Calculated properties

1. BaSrPdO3 (Imm2): DFT (r2SCAN) nearest neighbours (Pd–O) 2.03 Å, nearest neighbours (Sr–O) 2.53 Å, nearest neighbours (Ba–O) 2.59 Å
2. intermetallic Ni₃Pt₅ (P4/mmm, #123): DFT (r2SCAN) nearest neighbours (Ni–Pt) 2.60 Å
3. ScCo2B2 (I4/mmm): DFT (r2SCAN) nearest neighbours (Co–B) 2.03 Å, nearest neighbours (Sc–B) 2.66 Å
4. Na2UW2O10 (P-1): DFT (r2SCAN) nearest neighbours (W–O) 1.74 Å, nearest neighbours (U–O) 1.84 Å, nearest neighbours (Na–O) 2.34 Å
5. Rb₃LaPm₂O₆ (rubidium lanthanum promethium oxide) (C2/m, #12): DFT (r2SCAN) nearest neighbours (Pm–O) 2.40 Å, nearest neighbours (La–O) 2.46 Å, nearest neighbours (Rb–O) 2.93 Å
6. Tl₃Cu₂CdF₉ (thallium copper cadmium fluoride) (P3̄m1, #164): DFT (r2SCAN) nearest neighbours (Cu–F) 2.02 Å, nearest neighbours (Cd–F) 2.22 Å, nearest neighbours (Tl–F) 2.92 Å
7. Ce₃ZnAlS₇ (cerium zinc aluminum sulfide) (P6₃, #173): DFT (r2SCAN) nearest neighbours (Al–S) 2.23 Å, nearest neighbours (Zn–S) 2.24 Å, nearest neighbours (Ce–S) 2.84 Å
8. Ge₃La₆S₁₄ (P3, #143): DFT (r2SCAN) nearest neighbours (Ge–S) 2.18 Å, nearest neighbours (La–S) 2.91 Å
9. PS₄Sb (P2₁/m, #11): r2SCAN+rVV10 nearest neighbours (P–S) 2.02 Å, nearest neighbours (Sb–S) 2.46 Å
10. hcp Tc (P63/mmc): DFT (r2SCAN) nearest neighbours (Tc–Tc) 2.70 Å
11. intermetallic InGa₂Sn (P4/mmm, #123): DFT (r2SCAN) nearest neighbours (Ga–Sn) 3.11 Å, nearest neighbours (In–Ga) 3.11 Å
12. intermetallic ZrFe₄Pd (F4̄3m, #216): DFT (r2SCAN) nearest neighbours (Fe–Fe) 2.45 Å, nearest neighbours (Fe–Pd) 2.87 Å, nearest neighbours (Zr–Fe) 2.87 Å
13. intermetallic PrMg₁₂ (I4/mmm, #139): DFT (r2SCAN) nearest neighbours (Mg–Mg) 2.95 Å, nearest neighbours (Pr–Mg) 3.62 Å
14. SnF₂ (tin fluoride) (P3̄m1, #164): r2SCAN+rVV10 nearest neighbours (Sn–F) 2.08 Å
15. Pd2Ag6Au (P42/mnm): DFT (r2SCAN) nearest neighbours (Ag–Ag) 2.86 Å, nearest neighbours (Pd–Ag) 2.86 Å, nearest neighbours (Pd–Au) 2.86 Å
16. intermetallic SrY₃Zn₄ (P4/mmm, #123): DFT (r2SCAN) nearest neighbours (Y–Zn) 3.06 Å, nearest neighbours (Sr–Zn) 3.24 Å